Li₄Ba₂SrAs₄ (space group Immm)
functional: r2SCAN
elastic constant C11: 90.7 GPa
elastic constant C12: 25.2 GPa
elastic constant C13: 27.6 GPa
elastic constant C22: 69.3 GPa
elastic constant C23: 13.5 GPa
elastic constant C33: 89.2 GPa

CaAl₂SiO₆ (space group Cc)
functional: r2SCAN
elastic constant C11: 259 GPa
elastic constant C12: 90.9 GPa
elastic constant C13: 84.2 GPa
elastic constant C22: 260 GPa
elastic constant C23: 88.6 GPa
elastic constant C33: 283 GPa